Calculated properties

formula, symmetry, theory, result
BeZnPb2As4, I-4, HSE06 hybrid DFT, volume of the conventional unit cell (16 atoms) 398.4 Å³; volume per atom 24.90 Å³
Sc3Ti2Ge3, "P6_3/mcm, No. 193", r2SCAN meta-GGA, cell volume (16 atoms) 294.2 Å³; volume per atom 18.39 Å³
TlSbTe2, R-3m, DFT (PBE), cell volume (hexagonal axes) 417.4 Å³; number of formula units Z 3
NiAu2ScO6, "C2/c, No. 15", r²SCAN+U, cell volume (Z = 4) 497.2 Å³; volume per atom 12.43 Å³
Re3Tc5OsGe, "Pmn2_1, No. 31", r2SCAN meta-GGA, unit cell volume (Z = 2) 285.8 Å³
Sc4InGeC2, "P-6m2, No. 187", r2SCAN meta-GGA, unit-cell volume 140.8 Å³; number of formula units Z 1
LuAgSeTe, "R3m, No. 160", PBE+D3(BJ), unit-cell volume (hexagonal axes) 297.3 Å³; number of formula units Z 3; volume per atom 24.78 Å³
hcp Al, P63/mmc, DFT (PBEsol), unit cell volume (2 atoms) 32.63 Å³
Mg4HfTiO8, C2/m, DFT (PBEsol), unit cell volume 312.5 Å³; number of formula units Z 2
Ti5Si2O, C2/c, r2SCAN meta-GGA, unit cell volume (64 atoms) 895.4 Å³; volume per atom 13.99 Å³
KTlI2, "C2/m, No. 12", r2SCAN meta-GGA, unit cell volume (Z = 2) 355.5 Å³
Ge3Si2, "Cm, No. 8", PET-OMat-S (machine-learned potential), cell volume V 446.0 Å³; number of formula units Z 4; volume per atom 22.30 Å³
PO2Cl3, P21, r²SCAN+D4, unit cell volume (12 atoms) 270.1 Å³
Sn2N2BrI, "Pmm2, No. 25", rev-vdW-DF2, conventional cell volume 138.4 Å³; number of formula units Z 1; volume per atom 23.06 Å³
BiSc(BO3)2, R-3, r2SCAN meta-GGA, cell volume V (hexagonal axes) 342.3 Å³; number of formula units Z 3; volume per atom 11.41 Å³
SrSbAs2, "C2/m, No. 12", vdW-DF2, volume of the conventional unit cell (16 atoms) 507.1 Å³